r2SCAN+rVV10 with HSE06 band edges predicts that a tetragonal tetrapalladium sulfide (100) contact on columbite calcium metaniobate (100) (remark: this method failed a lab check: a barrier's change between two metals on one substrate) has an electron Schottky barrier of 2.74 eV and a hole Schottky barrier of 2.54 eV.
r2SCAN+rVV10 with HSE06 band edges gives I4/mmm Y2BiO2(001) on P21/m HfSe3(001) (remark: this method failed a lab check: a barrier's change between two metals on one substrate) an electron Schottky barrier of -0.01 eV and a hole Schottky barrier of 0.84 eV.
r2SCAN+rVV10 with HSE06 band edges gives a hexagonal titanium diboride (0001) contact on orthorhombic strontium carbonate (001) (remark: this method failed a lab check: a barrier's change between two metals on one substrate) an electron Schottky barrier of 1.09 eV and a hole Schottky barrier of 5.31 eV.
r2SCAN with hybrid band edges gives amorphous Ho0.7Si0.3O1.41N0.16 on 4H-SiC (remark: a learned potential made the glass; this method failed a lab check: barrier for electrons; 4f levels left out) an electron injection barrier of 0.978 eV.
r2SCAN+rVV10 with HSE06 band edges gives a film of titanium nitride (001) on lanthanum scandate (001) (orthorhombic perovskite type) an electron Schottky barrier of 1.69 eV.
r2SCAN with HSE06 band edges predicts that a film of bismuth on H-terminated diamond (110) (remark: this method failed its lab check) has an electron Schottky barrier of 4.83 eV and a hole Schottky barrier of 0.47 eV.
r2SCAN with HSE06 band edges predicts that a film of Sc3RuC4 on cadmium telluride (001) (remark: this method failed its lab check) has an electron Schottky barrier of 0.30 eV and a hole Schottky barrier of 0.94 eV.
r2SCAN+rVV10 with HSE06 band edges gives a hexagonal zinc (0001) contact on monoclinic lanthanum tantalate (001) (remark: this method failed a lab check: a barrier's change between two metals on one substrate) an electron Schottky barrier of 0.94 eV and a hole Schottky barrier of 4.06 eV.
r2SCAN with HSE06 band edges gives a film of tungsten on gallium phosphide (100) (remark: this method failed a lab check: a barrier's change between two contacts on one III–V crystal; this method failed a lab check: a barrier's change between two nitrides or other such compounds on Si or Ge) an electron Schottky barrier of 1.04 eV and a hole Schottky barrier of 1.19 eV.
r2SCAN+rVV10 with HSE06 band edges gives Pm-3m TbHg(110) on C2/c LiTa3O8(110) (remark: this method failed a lab check: a barrier's change between two metals on one substrate; 4f levels left out) an electron Schottky barrier of 0.423 eV and a hole Schottky barrier of 4.48 eV.
r2SCAN with hybrid band edges predicts that amorphous Hf0.5Si0.5O1.71N0.19 on 4H-SiC (remark: a learned potential made the glass; this method failed a lab check: barrier for electrons) has an electron injection barrier of 1.293 eV.
r2SCAN with HSE06 band edges predicts that a film of chromium on beryllium telluride (001) (remark: this method failed a lab check: a barrier's change between two contacts on one III–V crystal; this method failed a lab check: a barrier's change between two nitrides or other such compounds on Si or Ge) has an electron Schottky barrier of 2.32 eV and a hole Schottky barrier of 0.0872 eV.
r2SCAN+rVV10 with HSE06 band edges predicts that a hexagonal NdGa2 (0001) contact on cubic gallium antimonide (111)A, fit 3 (remark: this method failed a lab check: a barrier's change between two metals on one substrate; 4f levels left out) has an electron Schottky barrier of 0.179 eV and a hole Schottky barrier of 0.435 eV.
r2SCAN+rVV10 with HSE06 band edges gives a tetragonal tantalum dioxide (100) contact on monoclinic AlGa3N4 (010) [wurtzite (11-20)] (remark: this method failed a lab check: a barrier's change between two metals on one substrate) an electron Schottky barrier of 0.24 eV and a hole Schottky barrier of 3.49 eV.
r2SCAN with HSE06 band edges predicts that a film of CaGe on SiGe (110) has an electron Schottky barrier of 0.68 eV and a hole Schottky barrier of 0.35 eV.
r2SCAN+rVV10 with HSE06 band edges gives Rh(111) on LiF(001) (rock salt structure) an electron Schottky barrier of 6.86 eV.
r2SCAN+rVV10 with HSE06 band edges gives a monoclinic zirconium tritelluride (001) contact on orthorhombic antimony selenide (100) (remark: this method failed a lab check: a barrier's change between two metals on one substrate) an electron Schottky barrier of 0.88 eV and a hole Schottky barrier of 0.46 eV.
r2SCAN+rVV10 with HSE06 band edges predicts that P-6m2 WC(10-10) on Fm-3m Li3Sb(100) (remark: this method failed a lab check: a barrier's change between two metals on one substrate) has an electron Schottky barrier of 0.424 eV and a hole Schottky barrier of 0.605 eV.
r2SCAN with HSE06 band edges gives Ti3Ga on diamond(001) (remark: this method failed its lab check) an electron Schottky barrier of 3.63 eV and a hole Schottky barrier of 1.66 eV.
r2SCAN+rVV10 with HSE06 band edges predicts that I41/amd YSi2(101) on P21/c ZrO2(110) (remark: this method failed a lab check: a barrier's change between two metals on one substrate) has an electron Schottky barrier of 1.02 eV and a hole Schottky barrier of 4.19 eV.
r2SCAN+rVV10 with HSE06 band edges gives I4/mmm HfH2(101) on I-42d ZnGeP2(100) (remark: this method failed a lab check: a barrier's change between two metals on one substrate) an electron Schottky barrier of 1.20 eV and a hole Schottky barrier of 0.669 eV.
r2SCAN with HSE06 band edges predicts that a film of trinickel silicide on silicon (100), with segregated Y (remark: this method failed its lab check) has an electron Schottky barrier of 0.25 eV and a hole Schottky barrier of 0.87 eV.
r2SCAN+rVV10 with HSE06 band edges predicts that C2/m TaSb2(001) on Pm-3m BaSnO3(110) (remark: this method failed a lab check: a barrier's change between two metals on one substrate) has an electron Schottky barrier of -0.503 eV and a hole Schottky barrier of 3.09 eV.
r2SCAN+rVV10 with HSE06 band edges gives a fcc platinum (110) contact on orthorhombic bismuth sulfide (100) (remark: this method failed a lab check: a barrier's change between two metals on one substrate) an electron Schottky barrier of -0.0636 eV and a hole Schottky barrier of 1.69 eV.